DFT results

crystal, symmetry, expt., theory, remark, formation enthalpy [eV per atom]
triclinic Pb5Bi2O8, P1, -, r2SCAN+rVV10, -, -1.22
triclinic Sr2SnF6, P-1, -, r2SCAN+rVV10, -, -3.67
monoclinic BeV2SiO8, C2, -, DFT (r2SCAN), -, -2.67
C40 VSi2, P6_222, formation enthalpy = -125.52 kJ/mol (298 K), DFT (PBE), -, -0.48
monoclinic SbAs3Se6, P2_1, -, DFT (LDA), -, -0.10
rhombohedral Na5Re3O12, R-3, -, DFT (r2SCAN), -, -1.83
Zn2(HPO3)2·5H2O, P-1, -, DFT (r2SCAN), -, -1.35
gamma-ZrH, P42/mmc, -, DFT (r2SCAN), -, -0.49
trigonal CsRb2I3, P-3m1, -, PET-OMAD-S (machine-learned potential), -, -1.61
tetragonal Mg3InS4, P4/mmm, -, r2SCAN+rVV10, -, -1.37
NbSiO3(PO4), P21, -, DFT (r2SCAN), -, -2.73
rhombohedral RbK2Ag3Bi2, R-3m, -, DFT (r2SCAN), -, -0.35
orthorhombic ordered AlAs0.75Sb0.25, Amm2, -, SCAN, -, -0.47
trigonal SnSe2, P-3m1, formation enthalpy = -121.34 kJ/mol, DFT (PBE), -, -0.34
tetragonal Ti2WAl, P4/mmm, -, DFT (r2SCAN), -, -0.29
orthorhombic NH4SnCl3, Pnma, -, r2SCAN+rVV10, -, -0.87
Ba2PtAuSb2, P-6m2, -, r2SCAN+rVV10, -, -1.07
orthorhombic Au2HfCl4F2, Fmmm, -, DFT (r2SCAN), -, -1.81
rhombohedral NiSnBr6, R3, -, DFT (LDA), doubtful: it includes the strain energy of another functional's geometry, -0.82
KAgCl2F, P4/mmm, -, DFT (r2SCAN), -, -1.52
cubic Ra2GaNbO6, Fm-3m, -, DFT (r2SCAN), -, -2.82
triclinic BiB2AsO6, P1, -, hybrid DFT (HSE06), -, -1.84
trigonal ScInGaN3, P3m1, -, DFT (PBEsol), -, -0.67
monoclinic SrPbLaF7, Cm, -, DFT (PBEsol), -, -3.52
rhombohedral PbMg(CO3)2, R-3, -, DFT (r2SCAN), -, -1.85
tetragonal Lu2BiO2, I4/mmm, -, DFT (r2SCAN), -, -2.87
rhombohedral NaMgAgC4, R3m, -, DFT (r2SCAN), -, 0.43
monoclinic YTaS4, P2/c, -, rSCAN, doubtful: it includes the strain energy of another functional's geometry, -1.59
α-NaAlO2, -, NaAlO2 (Pna21): formation enthalpy = -273 kcal/mol (298 K), DFT (PBE), -, -2.50
orthorhombic LuB3O6, Pca2_1, -, DFT (r2SCAN), -, -2.91
CaO6, I-42d, -, DFT (r2SCAN), -, -0.74
alpha-GeTe, -, formation enthalpy = -33.4 kJ/mol (298 K), DFT (r2SCAN), -, -0.03